Computed values

## ZrTi2C3 [P-3m1]
r2SCAN results
volume of the conventional unit cell (Z = 1): 66.78 Å³